Calculations on Y2Pt3PdGa2 in P3m1 with PBEsol+DMFT yield a Sommerfeld coefficient of 9.280 mJ/(mol K²). Calculations on Rh₂Ga₂Sn in No. 164 with PBEsol+DMFT yield a Sommerfeld coefficient of 6.750 mJ/(mol K²). Calculations on Hf₃Fe₂In(110) surface in No. 123 (12.9 Å film) with PBEsol+DMFT yield a Sommerfeld coefficient of 11.136 mJ/(mol K²). With PBEsol+DMFT, we obtain for hexagonal close-packed Rh a Sommerfeld coefficient of 4.756 mJ/(mol K²). Measurements on Rh (fcc, Fm-3m) find a Sommerfeld coefficient of 4.9 mJ/(mol K²). Calculations on ordered RuGa₀.₅Al₀.₅ in No. 225 with PBEsol+DMFT yield a Sommerfeld coefficient of 4.874 mJ/(mol K²). With PBEsol+DMFT, we obtain for Cr₃S₄ in No. 148 a Sommerfeld coefficient of 15.393 mJ/(mol K²). With PBEsol+DMFT, we obtain for Ti₂GaN in No. 166 (at 20 GPa) a Sommerfeld coefficient of 3.988 mJ/(mol K²). Calculations on LaRuIrAs₂ in No. 119 with PBEsol+DMFT yield a Sommerfeld coefficient of 5.655 mJ/(mol K²). Calculations on ZrTi₄Co(110) surface in No. 123 (4.2 Å film) with PBEsol+DMFT yield a Sommerfeld coefficient of 29.646 mJ/(mol K²). With PBEsol+DMFT, we obtain for Y₂Ni₂Te in No. 187 a Sommerfeld coefficient of 14.570 mJ/(mol K²). With PBEsol+DMFT, we obtain for Nb₂MoCo in No. 225 a Sommerfeld coefficient of 18.356 mJ/(mol K²). Calculations on Zr₄VC₃N₂ in No. 166 with PBEsol+DMFT yield a Sommerfeld coefficient of 7.07 mJ/(mol K²). With PBEsol+DMFT, we obtain for Co₂Cu₄Al in No. 12 (-3% biaxial strain in the (001) plane) a Sommerfeld coefficient of 15.645 mJ/(mol K²). With PBEsol+DMFT, we obtain for V₂Ni₃ in No. 63 a Sommerfeld coefficient of 29.565 mJ/(mol K²). Calculations on Ta₂NiSi₂ in No. 12 with PBEsol+DMFT yield a Sommerfeld coefficient of 2.420 mJ/(mol K²). Calculations on Y₂Co₃Ge(101̄0) surface in No. 194 (9.0 Å film) with PBEsol+DMFT yield a Sommerfeld coefficient of 41.382 mJ/(mol K²). With PBEsol+DMFT, we obtain for Sc2NiGa in P4/mmm a Sommerfeld coefficient of 6.816 mJ/(mol K²). With PBEsol+DMFT, we obtain for ZrCo₂P₂ in No. 164 (+2% uniaxial strain along [11-20]) a Sommerfeld coefficient of 14.475 mJ/(mol K²). With PBEsol+DMFT, we obtain for CoAu₅In₄(010) surface in No. 8 (4.4 Å film) a Sommerfeld coefficient of 16.68 mJ/(mol K²). Calculations on Ni3MgC in Pm-3m with PBEsol+DMFT yield a Sommerfeld coefficient of 14.810 mJ/(mol K²). In the lab, it shows a Sommerfeld coefficient of 27.6 mJ/(mol K²) (cubic anti-perovskite). Calculations on VTaC in P21/m with PBEsol+DMFT yield a Sommerfeld coefficient of 2.604 mJ/(mol K²). Calculations on CoPd₃ in No. 129 with PBEsol+DMFT yield a Sommerfeld coefficient of 71.48 mJ/(mol K²). With PBEsol+DMFT, we obtain for NiMn6Pd in Pmm2 a Sommerfeld coefficient of 59.952 mJ/(mol K²). With PBEsol+DMFT, we obtain for Sc2FeAlC in P4/mmm (at 9 GPa) a Sommerfeld coefficient of 8.340 mJ/(mol K²). With PBEsol+DMFT, we obtain for VSn₂(101) surface in No. 140 (4.1 Å film) a Sommerfeld coefficient of 6.438 mJ/(mol K²). With PBEsol+DMFT, we obtain for HfMoSi2C4 in P3m1 (+1% biaxial strain in the (0001) plane) a Sommerfeld coefficient of 7.192 mJ/(mol K²). With PBEsol+DMFT, we obtain for V₃NbN₄ in No. 25 a Sommerfeld coefficient of 2.192 mJ/(mol K²). Calculations on infinite-layer LaNiO₂ with PBEsol+DMFT yield a Sommerfeld coefficient of 23.496 mJ/(mol K²). With PBEsol+DMFT, we obtain for HfCo₄Ge₃ in No. 139 a Sommerfeld coefficient of 43.080 mJ/(mol K²). With PBEsol+DMFT, we obtain for MoCu₃ in No. 225 a Sommerfeld coefficient of 9.788 mJ/(mol K²). With PBEsol+DMFT, we obtain for HfMoC2 in R3m a Sommerfeld coefficient of 0.376 mJ/(mol K²). With PBEsol+DMFT, we obtain for Sc₂TiN in No. 71 a Sommerfeld coefficient of 8.248 mJ/(mol K²).